Y3Cu4Zn2 [Amm2, no. 38]
functional: DFT-r2SCAN
unscreened plasma energy of free electrons: 4.23 eV
least unscreened plasma energy over polarisations: 3.25 eV
lowest plasmon: 13.03 eV
plasmonic quality −ε1/ε2 at 633 nm: 0.10
sunlight absorbed by an opaque piece: 36 %
daylight through a 10 nm film: 30 %

CsFeScSe3 [Cmcm]
functional: DFT-HSE06
calculated band gap: 1.77 eV

GaTa3O9 [C2/c, no. 15]
functional: a search for surface states (r2SCAN)
calculated reach of empty surface states into the gap: 0.01 eV
calculated reach of filled surface states into the gap: 0.49 eV
calculated part of the gap that surface states fill: 0.51 eV

CuBS2 [I-42d, no. 122]
functional: GW (G₀W₀@r2SCAN)
quasiparticle weight at valence top: 0.74
quasiparticle weight at conduction bottom: 0.80

Ru2RhAl [P4/mmm]
functional: DFT (LDA)
elastic constant C13: 225.2 GPa
elastic constant C33: 384.7 GPa
elastic constant C44: 153.1 GPa
Poisson's ratio (Hill average): 0.356
longitudinal speed of sound in a polycrystal: 6.114 km/s
transverse speed of sound in a polycrystal: 2.890 km/s

orthorhombic MgGeN2 [Pna21], neutral N vacancy, site 4a at 0.1 0.14 0.41, N-rich
functional: DFT-r2SCAN
defect formation energy: 3.50 eV

LiSrAs [Pnma], electrons
functional: r2SCAN + spin-orbit coupling
Seebeck coefficient at 900 K (doping 1e+18 per cm³): -668 μV/K
Seebeck coefficient at 900 K (doping 1e+19 per cm³): -471 μV/K
Seebeck coefficient at 900 K (doping 1e+20 per cm³): -282 μV/K
Seebeck coefficient at 900 K (doping 1e+21 per cm³): -125 μV/K

Rb6Si2O7 [P21/c, no. 14], holes
functional: HSE06 + spin-orbit coupling
Seebeck coefficient at 900 K (doping 1e+18 per cm³): 775 μV/K
Seebeck coefficient at 900 K (doping 1e+19 per cm³): 577 μV/K
Seebeck coefficient at 900 K (doping 1e+20 per cm³): 378 μV/K
Seebeck coefficient at 900 K (doping 1e+21 per cm³): 179 μV/K

MoOS [R3m, no. 160], temperature: 300
functional: r2SCAN+rVV10
lattice thermal conductivity along c at 300 K by the Boltzmann equation in r2SCAN: 3.75 W/(m K)
rise in the lattice thermal conductivity in r2SCAN with dispersion forces at 300 K with one isotope of each element: 12.1 %

YPdPt2Ge2 [P-3m1, no. 164]
functional: DFT-r2SCAN
interband ε2 (3 eV): 8.8
interband ε2 (5 eV): 8.2

LuMnF7 [P21/m, no. 11]
functional: r2SCAN+U
electrons per atom (filled shells, Lu 5d): 0.9
band centre from the valence band top (filled shells, Lu 5d): -2.96 eV
electrons per atom (filled shells, Lu 4f): 14
band centre from the valence band top (filled shells, Lu 4f): -0.53 eV
electrons per atom (filled shells, Mn 3d): 4.5
band centre from the valence band top (filled shells, Mn 3d): -3.85 eV

RuIr5B4 [C2/m]
functional: DFT-r2SCAN
states at the Fermi level per eV per atom of its element (Ru 4d): 0.42
states at the Fermi level per eV per atom of its element (Ir 5d): 0.40
states at the Fermi level per eV per atom of its element (B 2p): 0.067

Sr4PdTi3O12 [P-1, no. 2]
functional: DFT-r2SCAN
electron mass (across that direction): 0.26 m_e

Pd3Pt2Ag [P4/mmm, no. 123]
functional: DFT-r2SCAN
plasma frequency: 5.67 eV
rms Fermi velocity: 3.95 ×10⁵ m/s
resistivity times mean free path: 7.83 ×10⁻¹⁶ Ω m²
lowest plasma frequency: 4.71 eV
highest plasma frequency: 6.09 eV
resistivity times mean free path along best axis: 6.63 ×10⁻¹⁶ Ω m²

Fe4Pt [I4/m], interstitial Ga
functional: DFT-r2SCAN
volume that one added Ga atom takes up: 23.6 Å³
change of the cell's net moment with one Ga atom added: -0.94 μB

Co3Al2Si [P4/mmm, no. 123]
functional: DFT-r2SCAN
states at the Fermi level: 0.34 per eV per atom

AuSn2Sb [R-3m]
functional: DFT-r2SCAN
lowest optical phonon at the zone centre (negative if imaginary): 74.35 cm⁻¹

Au(110) (Fm-3m)/CdTe(110) (F-43m), coincidence cell 2
functional: r2SCAN+rVV10
remark: this method failed a lab check: work of separation
work of separation: 1.04 J/m²

Ba4PtAg2 [C2/m, no. 12]
functional: DFT-r2SCAN
width of hyperbolic range: 0.00 eV
mean interband ε2 from 800 to 2500 nm: 23

TiNb2O7 [P1, no. 1]
functional: DFT-r2SCAN
hole mass (along a): 4.4 m_e

double perovskite Sr2YTaO6, pressure: 8 GPa
functional: DFT-r2SCAN
remark: doubtful
hole mass (harmonic mean over directions): 3.274 m_e

InSbSe [Cm, no. 8], T = 300 K
functional: r2SCAN+rVV10
cubic forces at classical thermal displacements percent of harmonic: 19
four phonon percent of heat carrying phonons scattering: 15
tunnelling percent of conductivity: 1

TaNbV [Imma, no. 74]
functional: DFT-r2SCAN
mean distance from Nb to its 6 nearest neighbours: 2.616 Å

CuI3 [P-1, no. 2]
functional: r2SCAN+rVV10
calculated band gap: 0.00 eV

Ba2Ag3InAl4 [P-4m2, no. 115]
functional: DFT-r2SCAN
reflectance (450 nm): 48 %
reflectance (550 nm): 57 %
reflectance (633 nm): 62 %
reflectance (650 nm): 62 %

CuMnGeS4 [Imma, no. 74]
functional: DFT-r2SCAN
quadrupole coupling size (Mn): 3.12 MHz
highest NQR line (Mn): 0.936 MHz
field gradient Vzz (Ge): -2.78 ×10²¹ V/m²
field gradient's asymmetry (Ge): 0.38
quadrupole coupling size (Ge): 13.2 MHz
highest NQR line (Ge): 2.17 MHz

SrCeCuS4 [P21/m, no. 11]
functional: DFT-r2SCAN
volume: 21.7 Å³ per atom

InGe2TaO8 [I-4m2, no. 119]
functional: DFT-r2SCAN
elastic constant (C11): 381 GPa
elastic constant (C12): 95.9 GPa
elastic constant (C13): 152 GPa
elastic constant (C33): 463 GPa
elastic constant (C44): 81.1 GPa
elastic constant (C66): 43.1 GPa

Pt4CuAl3 [I4/mmm, no. 139]
functional: DFT-r2SCAN
nearest neighbours (Pt–Al): 2.61 Å
nearest neighbours (Pt–Cu): 2.70 Å

SrPbHgO2Cl2 [Cm, no. 8]
functional: DFT-r2SCAN
transverse speed of sound in a polycrystal: 1.575 km/s
elastic Debye temperature: 187.6 K

Rb2Li2SeTe [P4mm, no. 99]
functional: DFT-r2SCAN
calculated smallest direct gap: 2.864 eV

Tb2S3 [Pnma, no. 62], P_S, 4c site (0.12, 0.25, 0.94), most favorable growth conditions for this defect
functional: r2SCAN with HSE06 band edges
formation energy with Fermi level in mid gap: 0.75 eV